manganese tetrafluoride in P2_1/c, #14, absolute temperature 300 K by r²SCAN+U+rVV10 -> lattice thermal conductivity 2.2 W/(m K), isotopically pure lattice thermal conductivity 2.2 W/(m K), lattice thermal conductivity in 100 nm grains 1.8 W/(m K), lattice thermal diffusivity 0.79 mm²/s, isochoric heat capacity 2.74 MJ/(m³ K), heat capacity weighted anharmonic linewidth percent of frequency 2.2
Na3CuCl6 in R-3m, #166 by r²SCAN+rVV10 -> nearest neighbours (Cu–Cl) 2.36 Å, nearest neighbours (Na–Cl) 2.77 Å
MgB2S4 in I4/m, #87 by HSE06 -> energy of formation -0.7 eV per atom
ZnMnAlS4 in Imma, #74, absolute temperature 300 K by r2SCAN (remark: metallic, and in good metals electrons carry most of the heat; the lattice part leaves out scattering by electrons, so may be too high) -> lattice thermal conductivity 7.7 W/(m K), isotopically pure lattice thermal conductivity 7.7 W/(m K), lattice thermal conductivity in 100 nm grains 4.3 W/(m K), lattice thermal diffusivity 3.8 mm²/s, isochoric heat capacity 2.03 MJ/(m³ K), heat capacity weighted anharmonic linewidth percent of frequency 1.9